Rb$_{2}$NaOsO$_{6}$ (P4mm, tetragonal); r²SCAN; density: 4.89 g/cm³; energy above competing phases: 131 meV/atom; cohesive energy: 4.10 eV/atom